{"formula": "AgAu₇Ga₃", "sg": "C2/m", "xc": "r2SCAN", "unscreened free-electron (Drude) plasma energy [eV]": 5.85, "lowest unscreened intraband plasma energy over electric-field directions [eV]": 5.54, "energy of the lowest plasmon mode [eV]": 10.58, "plasmonic quality factor −ε_1/ε_2 at 633 nm": 1.2, "solar absorptance α_s (opaque) [%]": 24, "daylight transmittance of a 10 nm film [%]": 25}
{"formula": "Nb₆PtGa", "sg": "I4/mmm", "xc": "r2SCAN", "unscreened free-electron (Drude) plasma energy [eV]": 3.85, "lowest unscreened intraband plasma energy over electric-field directions [eV]": 3.63, "energy of the lowest plasmon mode [eV]": 20.30, "plasmonic quality factor −ε_1/ε_2 at 633 nm": 0.16, "solar absorptance α_s (opaque) [%]": 36, "daylight transmittance of a 10 nm film [%]": 17}
{"formula": "HfPdPt2", "sg": "P4/mmm", "xc": "r2SCAN", "unscreened free-electron (Drude) plasma energy [eV]": 2.49, "energy of the lowest plasmon mode [eV]": 22.60, "onset of interband transitions [eV]": 0.66, "solar absorptance α_s (opaque) [%]": 45, "daylight transmittance of a 10 nm film [%]": 10, "width of the hyperbolic region [eV]": 0.00}
{"formula": "TbCu₄Au", "sg": "F4̄3m", "xc": "r2SCAN", "unscreened free-electron (Drude) plasma energy [eV]": 3.44, "energy of the lowest plasmon mode [eV]": 10.25, "solar absorptance α_s (opaque) [%]": 39, "daylight transmittance of a 10 nm film [%]": 23, "average interband ε₂ between 800 and 2500 nm": 39}
{"formula": "CaPt2O6", "sg": "P-31m", "xc": "r2SCAN", "unscreened free-electron (Drude) plasma energy [eV]": 1.25, "lowest unscreened intraband plasma energy over electric-field directions [eV]": 1.16, "energy of the lowest plasmon mode [eV]": 1.25, "transparency window width above the plasmon energy [eV]": 0.32, "solar absorptance α_s (opaque) [%]": 76, "daylight transmittance of a 10 nm film [%]": 80}
{"formula": "Zr₂Pd₃Au₃", "sg": "R32", "xc": "r2SCAN", "unscreened free-electron (Drude) plasma energy [eV]": 3.99, "energy of the lowest plasmon mode [eV]": 0.88, "transparency window width above the plasmon energy [eV]": 0.00, "solar absorptance α_s (opaque) [%]": 50, "daylight transmittance of a 10 nm film [%]": 16, "width of the hyperbolic region [eV]": 0.00}
{"formula": "SrRhSn", "sg": "P4/nmm", "xc": "r²SCAN+rVV10", "unscreened free-electron (Drude) plasma energy [eV]": 3.37, "lowest unscreened intraband plasma energy over electric-field directions [eV]": 3.07, "energy of the lowest plasmon mode [eV]": 11.83, "plasmonic quality factor −ε_1/ε_2 at 633 nm": 0.28, "solar absorptance α_s (opaque) [%]": 50, "daylight transmittance of a 10 nm film [%]": 36}
{"formula": "Ti5P3", "sg": "P63/mcm", "xc": "r2SCAN", "unscreened free-electron (Drude) plasma energy [eV]": 2.49, "lowest unscreened intraband plasma energy over electric-field directions [eV]": 2.07, "energy of the lowest plasmon mode [eV]": 20.45, "plasmonic quality factor −ε_1/ε_2 at 633 nm": 0.20, "solar absorptance α_s (opaque) [%]": 42, "daylight transmittance of a 10 nm film [%]": 25}
{"formula": "Ca3PdAu8", "sg": "R3m", "xc": "r2SCAN", "unscreened free-electron (Drude) plasma energy [eV]": 4.81, "plasmonic quality factor −ε_1/ε_2 at 633 nm": 0.71, "solar absorptance α_s (opaque) [%]": 32, "daylight transmittance of a 10 nm film [%]": 37, "width of the hyperbolic region [eV]": 0.00, "average interband ε₂ between 800 and 2500 nm": 38}
{"formula": "Ca₂CuZn₄Si₃", "sg": "P4̄m2", "xc": "r2SCAN", "unscreened free-electron (Drude) plasma energy [eV]": 4.54, "lowest unscreened intraband plasma energy over electric-field directions [eV]": 2.68, "energy of the lowest plasmon mode [eV]": 14.03, "solar absorptance α_s (opaque) [%]": 47, "daylight transmittance of a 10 nm film [%]": 25, "width of the hyperbolic region [eV]": 0.15}
{"formula": "Mg₄In₂Bi", "sg": "Cmcm", "xc": "r2SCAN", "unscreened free-electron (Drude) plasma energy [eV]": 4.90, "lowest unscreened intraband plasma energy over electric-field directions [eV]": 3.34, "energy of the lowest plasmon mode [eV]": 11.51, "plasmonic quality factor −ε_1/ε_2 at 633 nm": 0.39, "solar absorptance α_s (opaque) [%]": 30, "daylight transmittance of a 10 nm film [%]": 15}
{"formula": "Nd₂Pd₃Ge₅", "sg": "Ibam", "xc": "r2SCAN", "unscreened free-electron (Drude) plasma energy [eV]": 3.26, "lowest unscreened intraband plasma energy over electric-field directions [eV]": 2.50, "energy of the lowest plasmon mode [eV]": 15.30, "plasmonic quality factor −ε_1/ε_2 at 633 nm": 0.06, "solar absorptance α_s (opaque) [%]": 41, "daylight transmittance of a 10 nm film [%]": 25}
{"formula": "Sr₃Cu₂Al₇", "sg": "R3̄m", "xc": "r2SCAN", "unscreened free-electron (Drude) plasma energy [eV]": 4.53, "lowest unscreened intraband plasma energy over electric-field directions [eV]": 3.96, "energy of the lowest plasmon mode [eV]": 12.92, "plasmonic quality factor −ε_1/ε_2 at 633 nm": 0.32, "solar absorptance α_s (opaque) [%]": 35, "daylight transmittance of a 10 nm film [%]": 23}
{"formula": "1T-Nb₂CS₂", "xc": "r²SCAN+rVV10", "unscreened free-electron (Drude) plasma energy [eV]": 3.88, "lowest unscreened intraband plasma energy over electric-field directions [eV]": 1.13, "energy of the lowest plasmon mode [eV]": 22.11, "solar absorptance α_s (opaque) [%]": 53, "daylight transmittance of a 10 nm film [%]": 42, "width of the hyperbolic region [eV]": 0.83}
{"formula": "Ca3InGa", "sg": "Cmcm", "xc": "r2SCAN", "unscreened free-electron (Drude) plasma energy [eV]": 4.50, "lowest unscreened intraband plasma energy over electric-field directions [eV]": 3.87, "energy of the lowest plasmon mode [eV]": 10.69, "plasmonic quality factor −ε_1/ε_2 at 633 nm": 1.1, "solar absorptance α_s (opaque) [%]": 32, "daylight transmittance of a 10 nm film [%]": 45}
{"formula": "Sr2PtAu3", "sg": "Pmm2", "xc": "r2SCAN", "unscreened free-electron (Drude) plasma energy [eV]": 4.49, "lowest unscreened intraband plasma energy over electric-field directions [eV]": 3.57, "energy of the lowest plasmon mode [eV]": 7.65, "solar absorptance α_s (opaque) [%]": 53, "daylight transmittance of a 10 nm film [%]": 44, "width of the hyperbolic region [eV]": 0.00}
{"formula": "Y5Si2B8", "sg": "P4/mbm", "xc": "r2SCAN", "unscreened free-electron (Drude) plasma energy [eV]": 2.65, "lowest unscreened intraband plasma energy over electric-field directions [eV]": 2.34, "energy of the lowest plasmon mode [eV]": 17.17, "solar absorptance α_s (opaque) [%]": 53, "daylight transmittance of a 10 nm film [%]": 33, "width of the hyperbolic region [eV]": 0.00}
{"formula": "Ca₂NbNi₃As₄", "sg": "P4̄m2", "xc": "r2SCAN", "unscreened free-electron (Drude) plasma energy [eV]": 3.09, "lowest unscreened intraband plasma energy over electric-field directions [eV]": 1.62, "energy of the lowest plasmon mode [eV]": 17.60, "solar absorptance α_s (opaque) [%]": 50, "daylight transmittance of a 10 nm film [%]": 31, "width of the hyperbolic region [eV]": 0.03}
{"formula": "ScNbCoRu", "sg": "F4̄3m", "xc": "r2SCAN", "unscreened free-electron (Drude) plasma energy [eV]": 3.29, "energy of the lowest plasmon mode [eV]": 13.90, "solar absorptance α_s (opaque) [%]": 44, "daylight transmittance of a 10 nm film [%]": 15, "average interband ε₂ between 800 and 2500 nm": 34}
{"formula": "Y₄ScAl₂", "sg": "R3̄m", "xc": "r2SCAN", "unscreened free-electron (Drude) plasma energy [eV]": 2.60, "lowest unscreened intraband plasma energy over electric-field directions [eV]": 2.47, "energy of the lowest plasmon mode [eV]": 12.79, "plasmonic quality factor −ε_1/ε_2 at 633 nm": 0.15, "solar absorptance α_s (opaque) [%]": 47, "daylight transmittance of a 10 nm film [%]": 34}
{"formula": "ScZrRu₂", "sg": "Fm3̄m", "xc": "r2SCAN", "unscreened free-electron (Drude) plasma energy [eV]": 5.91, "energy of the lowest plasmon mode [eV]": 11.71, "solar absorptance α_s (opaque) [%]": 45, "daylight transmittance of a 10 nm film [%]": 25, "average interband ε₂ between 800 and 2500 nm": 18}
{"formula": "LaScNi2Sn2", "sg": "P-3m1", "xc": "r2SCAN", "unscreened free-electron (Drude) plasma energy [eV]": 3.63, "lowest unscreened intraband plasma energy over electric-field directions [eV]": 3.39, "energy of the lowest plasmon mode [eV]": 13.55, "solar absorptance α_s (opaque) [%]": 52, "daylight transmittance of a 10 nm film [%]": 32, "width of the hyperbolic region [eV]": 0.00}
{"formula": "TaV₃Mn₄", "sg": "Pmmm", "xc": "r2SCAN", "unscreened free-electron (Drude) plasma energy [eV]": 4.62, "lowest unscreened intraband plasma energy over electric-field directions [eV]": 4.25, "energy of the lowest plasmon mode [eV]": 16.50, "solar absorptance α_s (opaque) [%]": 45, "daylight transmittance of a 10 nm film [%]": 23, "width of the hyperbolic region [eV]": 0.00}
{"formula": "ordered ScMg₀.₅Zn₀.₅", "sg": "P4/mmm", "xc": "r2SCAN", "unscreened free-electron (Drude) plasma energy [eV]": 3.10, "lowest unscreened intraband plasma energy over electric-field directions [eV]": 3.02, "energy of the lowest plasmon mode [eV]": 12.63, "plasmonic quality factor −ε_1/ε_2 at 633 nm": 0.39, "solar absorptance α_s (opaque) [%]": 42, "daylight transmittance of a 10 nm film [%]": 31}